{"formula": "NbNS", "sg": "Pmmn, no. 59", "xc": "r2SCAN+D4", "remark": "or more", "electron mass in the heaviest direction [mₑ]": 50}